DFT results

Sc3FeC4 (Immm) was studied in r2SCAN meta-GGA, where its largest atomic moment equals 2.13 μB, its magnetisation equals 0.00 T, its size of the spin polarisation at Fermi level equals 0.00 % and its lead of parallel spins over the best other order equals -23 meV per magnetic atom. Electron carriers in Ge2TeS (P21/m) was studied in HSE06 + spin-orbit coupling, where its Seebeck coefficient at 600 K (doping 1e+18 per cm³) equals -567 μV/K, its Seebeck coefficient at 600 K (doping 1e+19 per cm³) equals -373 μV/K, its Seebeck coefficient at 600 K (doping 1e+20 per cm³) equals -206 μV/K and its Seebeck coefficient at 600 K (doping 1e+21 per cm³) equals -109 μV/K. BaMgB2O5 (P21/c) was studied in HSE06 hybrid DFT, where its calculated least direct gap equals 6.46 eV and its calculated band gap with spin-orbit coupling equals 6.46 eV. CaGeN (P4/nmm) was studied in DFT (PBEsol), where its lowest optical phonon at the zone centre (negative if imaginary) equals 123.5 cm⁻¹.